Simulation summary

| Formula | Space group | Method | Remark | Net magnetic moment [μB per formula unit] |
|---|---|---|---|---|
| VIn8Sc7Se16 | C2/m, no. 12 | HSEsol | - | 2.50 |
| Ag7Co | Fmmm, no. 69 | GGA-PBEsol | another spin order may be lower | 1.69 |
| rhombohedral nickel(II) sulfide | - | BLYP | - | 0.00 |
| Pd2CeBa | Pmmn, no. 59 | r²SCAN | the magnetic order is undecided | 1.2 |
| Al3Cu7Mg6Si2 | C2/m, no. 12 | r²SCAN | - | 0.00 |
| MnTaSi | Pnma, no. 62 | r²SCAN | - | 2.06 |
| post-perovskite manganese(III) oxide | Cmcm, no. 63 | r2SCAN+U | - | 0.00 |
| HfMnSe4 | C2/m | DFT-LDA | another spin order may be lower | 2.92 |
| Mg5Eu3Ge5 | Pnma, no. 62 | r²SCAN | - | 21.11 |
| GaHg2CuTe4 | I-42m, no. 121 | r2SCAN+rVV10 | - | 0.00 |
| Al3MgNOF12 | Cm, no. 8 | HSE06+D3 | - | 0.00 |
| Suzuki-phase FeNa6Cl8 | - | r2SCAN+rVV10 | - | 0.00 |